{"formula": "antiperovskite PbSr3O", "sg": "Pm-3m", "xc": "r2SCAN+SOC", "remark": "The undoped crystal's own electrons and holes change the coefficient by 10 μV/K or more up to 10¹⁹ per cm³ at 300 K, up to 10¹⁹ at 600 K and up to 10²⁰ at 900 K, and the second set's often at heavier doping and lower temperature too. Those values hang on the gap, and on giving electrons and holes the same relaxation time. r2SCAN usually makes a gap too narrow. HSE06 gives these bands a gap of 0.02 eV", "undoped electrical conductivity over relaxation time at 300 K [×10¹⁸ per Ω m s]": 0.93, "undoped electrical conductivity over relaxation time at 600 K [×10¹⁸ per Ω m s]": 3.3, "undoped electrical conductivity over relaxation time at 900 K [×10¹⁸ per Ω m s]": 6.2}
{"formula": "L12 InNi3", "case": "moments aligned ferromagnetically", "xc": "TM", "average DOS within approximately ±0.4 eV of the Fermi level [states/eV per atom]": 0.896, "spin polarization near the Fermi level [%]": -38.59, "largest atomic spin magnetic moment [Bohr magnetons]": 0.295}